Computed values

W3Mo2 (Fmmm)
functional: EAM (force field)
unit cell volume: 315.9 Å³
number of formula units Z: 4